According to r2SCAN+rVV10, Al4Sb2SeTe2 (Cm) has a mass per unit volume of 4.23 g/cm3, an E_hull (compound itself excluded from the hull) of 15 meV atom⁻¹ and an energy of cohesion of 3.61 eV atom⁻¹. According to r2SCAN, Ge3Pt2 (P63/mmc) has a N(E) within ~0.2 eV of E_F of 0.344 states/eV per atom. At the r2SCAN level, F4Na2Sn (C2/c) shows a Sn 5s orbital occupancy per atom of 1.6, an occupied Sn 5s band centre relative to the VBM of -3.21 eV, a Sn 5p orbital occupancy per atom of 1.0, an occupied Sn 5p band centre relative to the VBM of -2.93 eV, a F 2p orbital occupancy per atom of 5.7 and an occupied F 2p band centre relative to the VBM of -3.47 eV. At the r2SCAN level, BiOSe2Te (P4/nmm) shows an imaginary part of the interband dielectric function at 3 eV of 9.4 and an imaginary part of the interband dielectric function at 5 eV of 7.5. At the r2SCAN level, ThCr2Si2-type CeIr2Si2 shows a free-carrier plasma energy without interband screening of 1.82 eV, a lowest plasmon energy of 16.96 eV, a solar-weighted absorptance of an optically thick sample of 48 %, a daylight transmittance of a 10 nm film of 24 % and a mean ε2 over 800–2500 nm (interband only, no Drude term) of 33. At the HSE06 level, Heusler Fe2MnSi (+2% biaxial strain in the (001) plane) shows a N(E) within ~0.2 eV of E_F of 0.375 states/eV per atom, a spin polarization near the Fermi level of -18.81 % and a highest spin magnetic moment among all atomic sites of 3.071 μB. According to r2SCAN, F6IrRb3 (C2/m) has an electron DOS effective mass of 7.9 m_e, a conduction-band effective DOS at 300 K of 5.5e+20 per cm³, a CB1–CB2 separation of 0.01 eV, a density of states effective mass of holes of 37 m_e, an effective density of states in the valence band at 300 K of 5.7e+21 per cm³ and a splitting of the top two valence bands of 0.00 eV. According to HSE06+D3(BJ), PoSe4Te (P2/m) (+5.4% shear strain between [100] and [010]) has a calculated minimum direct band gap of 0.582 eV. According to HSE06, As(O) in melt-quenched amorphous LaAlO3 (remark: this method failed its lab check; a learned potential made the glass) has a standard deviation of the (+1/0) charge transition level above the VBM across sites of 0.27 eV, a standard deviation of the (0/-1) charge transition level above the VBM across sites of 0.25 eV and a standard deviation of the (+1/-1) charge transition level above the VBM across sites of 0.23 eV. At the r2SCAN+rVV10 level, C3N6Sc2 (R-3c) shows a magnetic moment per atom of 0.00 μ_B/atom. At the r2SCAN level, Ag3Sb4V2 (P63/mmc) shows a Fermi-level density of states g(E_F) in the presence of SOC of 0.38 per eV per atom. According to r2SCAN, CaNa2O7P2 (P-1) has a mean phonon frequency ⟨ω⟩ for Na atoms of 173 cm⁻¹, a mean phonon frequency ⟨ω⟩ for Ca atoms of 225 cm⁻¹, a mean phonon frequency ⟨ω⟩ for P atoms of 638 cm⁻¹ and a mean phonon frequency ⟨ω⟩ for O atoms of 501 cm⁻¹.